Computed values

We ran r2SCAN shifted to the HSE06 gap on Ca₂N₂I [C2/c] and found that its n_b(589 nm) is 2.12, its principal refractive index at 589 nm (axis inclined 8° to c) is 1.98 and its refractive index at 589 nm for light polarized almost perpendicular to the bc plane is 2.27.
When GaAlS₃ [Pnma] is calculated with r2SCAN shifted to the HSE06 gap, the refractive index at 589 nm for light polarized along a is 2.40, the n_b(589 nm) is 2.39 and the refractive index n_c at 589 nm is 2.37.
We ran HSE06 on Ba2Mn2O5 [Imma] and found that its theoretical band gap in one spin channel is 3.53 eV.
When a substitutional Mg impurity at the Al site in theta-Al₂O₃ [C2/m] (site 4i at 0.34 0 0.18) is calculated with r2SCAN with HSE06 band edges (remark: further charges may be stable), the E_ZPL (electron capture, initial charge 0) is 5.11 eV, the lattice relaxation energy for electron capture by the 0 charge state is 1.31 eV, the average phonon energy for electron capture in charge state 0 is 77 meV, the lower bound on the Huang–Rhys factor S for electron capture in charge state 0 is 17.1, the classical energy barrier to non-radiative electron capture by the defect in charge state 0 is 2.76 eV and the emission peak energy for radiative electron capture in charge state 0 is 3.80 eV.